First-principles data

formula & symmetry & method & result \\
\hline
BiZnInS4 & Imma & DFT-r2SCAN & C11 107 GPa; C12 43.2 GPa; C13 53.7 GPa; C22 117 GPa; C23 59.3 GPa; C33 97.9 GPa \\
PtCrO4 & I41md & DFT-r2SCAN & C11 484 GPa; C12 60.5 GPa; C13 178 GPa; C33 495 GPa; C44 120 GPa; C66 24.6 GPa \\